AcLaTl$_{2}$Te$_{3}$Se (C2/m, #12), Cm atomic arrangement with 42% mixed pairs | HSE06 | energy difference ΔE with respect to the Pm ordered configuration: -1.004 meV per atom